plutonium iron carbide (PuFeC2) (P4/nmm)
functional: r2SCAN meta-GGA
plasma frequency ωp: 1.22 eV
RMS Fermi velocity: 1.28 ×10⁵ m/s
interconnect figure of merit ρλ: 46.7 ×10⁻¹⁶ Ω m²
ħω_p,min: 1.14 eV
highest plasma frequency ωp in any direction: 1.36 eV
resistivity × MFP along the best axis: 38.2 ×10⁻¹⁶ Ω m²

CaYPd2 intermetallic (P4/mmm)
functional: r2SCAN meta-GGA
average Bader charge of Ca: 1.34 e
average Bader charge of Y: 1.66 e
average Bader charge of Pd: -1.50 e

MgH2Se2O8 (P21/c)
functional: r2SCAN meta-GGA
H 1s PDOS per atom integrated over occupied states: 0.3
DOS-weighted average of E − E_VBM over occupied H 1s states: -6.97 eV
Se 4p PDOS per atom integrated over occupied states: 1.4
DOS-weighted average of E − E_VBM over occupied Se 4p states: -5.43 eV
O 2p PDOS per atom integrated over occupied states: 4.9
DOS-weighted average of E − E_VBM over occupied O 2p states: -2.31 eV

tetragonal HgCdTe2(100) [zincblende (110)] on cubic Mg2Sn(110)
functional: r2SCAN+rVV10
interface separation energy: 1.07 J/m2
shortest nearest-neighbor distance across the interface: 2.80 Å
interfacial dipole shift: 0.202 eV

CrW2TeO12 (P1)
functional: HSE06 hybrid DFT
calculated Eg (with SOC): 3.07 eV

C2H10N2O6P2Zn2 (P2_1/c), missing P atom
functional: r2SCAN+rVV10 with HSE06 band edges
ε(−/2−) − Ev: 3.79 eV
Ec − ε(−/2−): 3.31 eV
ε(2−/3−) − Ev: 4.90 eV
Ec − ε(2−/3−): 2.19 eV

lithium beryllium phosphide (LiBeP) (P4/nmm), interstitial Be, in the growth regime where the defect forms most readily
functional: r2SCAN with HSE06 band edges
remark: further charges may be stable
energy of defect formation with the Fermi level at the gap centre: 2.66 eV

lanthanum nickel cobalt oxide (La4NiCo3O12) (P-1)
functional: r2SCAN+U
√⟨u²⟩ per Cartesian component for La at 298 K: 0.072 Å
√⟨u²⟩ per Cartesian component for Ni at 298 K: 0.060 Å
√⟨u²⟩ per Cartesian component for Co at 298 K: 0.057 Å
√⟨u²⟩ per Cartesian component for O at 298 K: 0.084 Å

Sc5MgRh6 intermetallic (Immm)
functional: r2SCAN meta-GGA
lightness in the CIE L*a*b* color space: 75
CIELAB a* (+ red, − green): 5
CIELAB b* (+ yellow, − blue): 19
chroma C*: 20

VMo2Al intermetallic (Ama2)
functional: r2SCAN meta-GGA
plasma frequency ωp: 2.32 eV
RMS Fermi velocity: 2.24 ×10⁵ m/s
interconnect figure of merit ρλ: 22.7 ×10⁻¹⁶ Ω m²
ħω_p,min: 2.21 eV
highest plasma frequency ωp in any direction: 2.41 eV
resistivity × MFP along the best axis: 21.2 ×10⁻¹⁶ Ω m²

Sc3Se (I-4)
functional: r2SCAN meta-GGA
Curie temperature (Tc): 50 K
TMF: 83 K
asymptotic Curie temperature: 83 K
energy width of the spin-wave spectrum: 231 meV

TaNbMn4 intermetallic (F-43m)
functional: r2SCAN meta-GGA
modulus of the Nb atomic spin moment with SO coupling: 0.21 μ_B
modulus of the Mn atomic spin moment with SO coupling: 2.44 μ_B

barium copper scandium selenide (BaCuScSe3) (Cmcm)
functional: r2SCAN meta-GGA
high-frequency dielectric constant: 7.72
ionic part of the relative permittivity: 11.0
refractive index n: 2.78
linear birefringence: 0.308
below-gap reflectance: 0.222
high-frequency polarizability α∞: 23.9 Å³ per formula unit

L12 Cu3Ag (Pm-3m)
functional: r2SCAN meta-GGA
K0: 142 GPa

La3Ag3Si2Ge (P-62m)
functional: GGA-PBEsol
heat of formation: -0.59 eV atom⁻¹

CaCu2O3 (Pmmn), +1% biaxial strain in the (001) plane, other dimensions held
functional: MACE-MPA-0 (machine-learned potential)
elastic strain energy: 1.902 meV/atom
average in-plane stress (tensile positive): 2.352 GPa